Calculated properties

crystal & symmetry & system & experimental value & theory & remark & result \\
\hline
cubic Ir (110)/orthorhombic AgCuS (010) & - & - & - & r2SCAN+rVV10 & this method failed a lab check: work of separation & ideal work of separation (W_sep) 2.93 J/m^2 \\
YScGa6 & #123 & - & - & r²SCAN & - & unscreened intraband plasma energy 6.73 eV; ħω of the lowest plasmon 14.39 eV; localised surface plasmon Q factor (−ε_1/ε_2) for 633 nm light 0.33; solar absorptance of an opaque sample 29 %; daylight transmission at 10 nm thickness 11 %; spectral width of the hyperbolic regime 0.00 eV \\
Ba2MoZnN & P4/mmm & - & - & DFT-LDA & doubtful: the run may have ended in a false, metastable or unconverged electronic or spin state & electronic density of states near the Fermi level (within about 0.2 eV) 1.060 states/eV per atom; spin polarization near E_F -14.76 %; max. atomic spin moment m_s 0.445 μ_B \\
(111)-oriented Heusler Co2ZrSn surface & - & a half-occupied layer of Co termination above Zr and, on the other side, a half-occupied layer of Co termination above Sn & - & r²SCAN & - & mean surface energy γ 2.21 J/m^2; mean tensile surface stress averaged over in-plane directions 1.3 N/m \\
C14H8N4S2 & P21/c & - & - & r2SCAN+rVV10 shifted to the HSE06 gap & - & refractive index in the long-wavelength limit 2.15; ion-clamped dielectric constant 4.63; n at 589 nm 2.60; birefringence Δn at long wavelengths 1.022; birefringence at 589 nm 1.864; energy at which direct absorption first reaches 1 per micrometre 2.31 eV \\
TaNi3Al2 & P4/mmm & - & - & r²SCAN & - & E_form -0.5 eV per atom \\
Mg2TeSO8 & #115 & - & - & r²SCAN & - & calculated band-gap energy 3.9 eV \\
CuGa2AsS2 & I-4m2 & - & - & r²SCAN & - & average high-frequency dielectric constant ε_∞ 9.41 \\
LuInO3 & P63cm & (21-30) surface & - & r2SCAN+rVV10 & - & surface energy γ 1.3 J/m^2 \\
SnGeO4 & #14 & - & - & HSE & - & calculated E_g^dir 3.01 eV; calculated fundamental gap including spin–orbit effects 3.01 eV \\
Ti2GaN & P63/mmc & - & density = 5.75 g/cm³ (theoretical density from lattice parameters) & r2SCANh & - & ρ 5.83 g cm⁻³; energy relative to competing phases -42 meV/atom \\
Cs2PbCl2Br2 & I4/mmm & - & - & HSE & - & calculated band-gap energy 3.4 eV \\
Y3Mg3RhPtCu & #174 & - & - & r²SCAN & - & ω_p 3.24 eV; r.m.s. Fermi speed 3.20 ×10⁵ m/s; λ × ρ_0 18.5 ×10⁻¹⁶ Ω m²; plasma frequency along the direction where it is lowest 2.56 eV; maximum plasma frequency 4.29 eV; best-axis ρλ 10.2 ×10⁻¹⁶ Ω m² \\
Np2MnIr3 & R-3m & 237Np Mössbauer spectrum & - & r²SCAN & - & isomer shift at Np nuclei (NpAl2 standard) -8 mm/s \\
Ca3SnO5 & I4/mcm & - & - & rev-vdW-DF2 & doubtful: it includes the strain energy of another functional's geometry & E_form -2.5 eV per atom \\
ScPd2Ni & P4/mmm & no spin & - & BEEF-vdW & doubtful: it includes the strain energy of another functional's geometry & energy with respect to the ferromagnetically initialized state 1.68 meV per Ni atom \\